Simulation summary

- RbAg2TaTe4 (rubidium silver tantalum telluride) (space group Ama2): r2SCAN+rVV10 unit-cell volume 1106 Å³, number of formula units Z 4
- intermetallic Mg2NiAl (space group P6_3/mmc): DFT (r2SCAN) volume of the unit cell (8 atoms) 133.0 Å³
- intermetallic Ti5Ir (space group Cmmm): r2SCAN-L volume of the conventional unit cell (12 atoms) 195.2 Å³
- ZnMgPtSb (zinc magnesium platinum antimonide) (space group F-43m): N12 volume of the unit cell (Z = 4) 282.9 Å³, volume per atom 17.68 Å³
- Sc5In2N7 (space group Immm): DFT (PBEsol) volume of the unit cell (28 atoms) 324.8 Å³, volume per atom 11.60 Å³
- hcp Ar (space group P63/mmc): rVV10 (remark: doubtful: two programs disagree under rVV10) unit cell volume 69.25 Å³, number of atoms in the cell 2
- AuClHgS (space group P2_1/m): DFT (r2SCAN) cell volume V 214.2 Å³, number of atoms in the cell 8
- intermetallic CoCu6 (space group R-3): PET-OMat-S (machine-learned potential) unit cell volume (hexagonal axes) 244.4 Å³, number of formula units Z 3
- Ag2HgSSnTe3 (space group Cm): DFT (PBEsol) unit-cell volume (16 atoms) 485.0 Å³
- BeZn3Te4 (beryllium zinc telluride) (space group P3m1): DFT (r2SCAN) unit cell volume 214.9 Å³, number of atoms in the cell 8
- CrMoFe2As4 (chromium molybdenum iron arsenide) (space group Pm): DFT (r2SCAN) volume of the unit cell 123.8 Å³, number of formula units Z 1, volume per atom 15.48 Å³
- MgAl2Se4 (space group I-42m): TM unit cell volume 344.2 Å³, number of formula units Z 2, volume per atom 24.59 Å³